[r2SCAN meta-GGA] Ru3VSi2 (P4/mmm, #123): cell volume (Z = 1) = 76.26 Å³